Simulation summary

formula & symmetry & case & method & remark & defect formation enthalpy ΔH$_f$ [eV] \\
\hline
Ni$_5$Pt$_6$Fe & Cmmm & neutral Pt vacancy defect (next to 1 Fe, 7 Ni and 4 Pt), 36-atom cell, from the pure elements & DFT-r2SCAN & - & 1.90 \\
AuNiCa$_2$N & P4/mmm & neutral Au-on-Ni antisite defect, 30-atom cell, from the pure elements & DFT-r2SCAN & - & 1.00 \\
Al$_9$CaSr$_2$ & R$\bar{3}$m & neutral Al vacancy defect (site 3 of 3), 48-atom cell, from the pure elements & BLYP & doubtful: it includes the strain energy of another functional's geometry & 0.53 \\
Ta2VC2Si & I4mm & neutral Ta vacancy (5-fold site), 30-atom cell, from the pure elements & DFT-r2SCAN & - & 4.65 \\
Nb4InGaB2 & P-6m2 & neutral Ga-on-In antisite, 32-atom cell, from the pure elements & DFT-HSE06 & doubtful: it includes the strain energy of another functional's geometry & -0.12 \\
Zn$_2$Cu$_9$Ge & P4/mmm & neutral Cu vacancy defect (site 3 of 4), 48-atom cell, from the pure elements & DFT-HSE06 & doubtful: it includes the strain energy of another functional's geometry & 1.03 \\
Pd$_8$Pt$_4$Ba & C2/m & neutral Pd self-interstitial, 26-atom cell, from the pure elements & MACE-MPA-0 (machine-learned potential) & - & 1.59 \\
Bi$_4$Pb$_7$Se$_{13}$ & P$\bar{1}$ & neutral Se vacancy defect (site 7 of 7), 48-atom cell, from the pure elements & DFT-HSE06 & doubtful: it includes the strain energy of another functional's geometry & 1.77 \\
osarsite (OsAsS) & P2$_1$/c & neutral S vacancy defect, S-rich & r2SCAN+rVV10 & - & 5.23 \\
VSbS$_4$ & C2/m & neutral S vacancy defect, site 4i at 0.38 0 0.73, S-rich & r2SCAN+rVV10 & - & 1.59 \\
Ba3Co4Ge4 & I-43m & neutral Co-on-Ge antisite, 33-atom cell, from the pure elements & DFT-r2SCAN & doubtful: the cells may be in different spin or electronic states, so their differences needn't come from the stated change & 1.10 \\
Sr3Ta2O7 & I4/mmm & neutral B interstitial, 24-atom cell, from the pure elements & DFT-PBEsol & - & 1.34 \\
Au3Cu7 & P-1 & neutral Cu-on-Au antisite (next to 2 Au and 10 Cu), 30-atom cell, Cu-rich & DFT-PBEsol & - & 0.09 \\
Ag$_2$S & Cmcm & neutral Ag vacancy defect, Ag-rich & r2SCAN+rVV10 & - & 0.74 \\
Al$_2$Ga$_5$P$_5$As$_2$ & Cm & neutral P vacancy defect (site 4 of 5), 28-atom cell, from the pure elements & SCAN+rVV10 & doubtful: it includes the strain energy of another functional's geometry & 4.12 \\
HfZrTa2Ge2 & I4mm & neutral Zr-on-Ta antisite, 30-atom cell, from the pure elements & BEEF-vdW & doubtful: it includes the strain energy of another functional's geometry & 0.16 \\
ordered CuGa$_{0.5}$Al$_{0.5}$O$_2$ & Pmma & neutral F at an interstitial site, 32-atom cell, from the pure elements & DFT-HSE06 & doubtful: it includes the strain energy of another functional's geometry & -0.99 \\
rock-salt HoTe & Fm$\bar{3}$m & neutral Te vacancy defect, Te-rich & r2SCAN+rVV10 & - & 3.04 \\
GaBa$_5$Si$_2$ & I4/mcm & neutral Si self-interstitial, 32-atom cell, from the pure elements & DFT-r2SCAN & - & 0.18 \\
Mo$_{13}$W$_2$ & P$\bar{1}$ & neutral Mo vacancy defect (site 5 of 7), 30-atom cell, Mo-rich & r2SCAN+SOC & doubtful: it includes the strain energy of another functional's geometry & 3.32 \\
Al$_4$Cu$_5$Co & C2/m & neutral Cu vacancy defect (next to 6 Al and 4 Cu), 30-atom cell, from the pure elements & MACE-MPA-0 (machine-learned potential) & - & 0.86 \\
Sr2Bi2O2Te3 & C2/m & neutral Sr vacancy, Sr-rich & r2SCAN+rVV10 & ends as Bi on Sr's site beside a vacancy of Bi & 6.44 \\
AuTi$_3$C & Pm$\bar{3}$m & neutral C vacancy defect, 40-atom cell, from the pure elements & DFT-r2SCAN & doubtful & 2.88 \\
NbCo4Ni & F-43m & neutral Ni-on-Co antisite, 24-atom cell, from the pure elements & SevenNet-l3i5 (machine-learned potential) & - & -0.28 \\